Simulation summary

## GaAlAs2 (space group #156)
GGA-PBEsol results
volume of the conventional unit cell: 91.29 Å³
number of formula units Z: 1

## ScAsTe (space group Pnma)
rev-vdW-DF2 results
conventional cell volume: 266.3 Å³
number of atoms in the cell: 12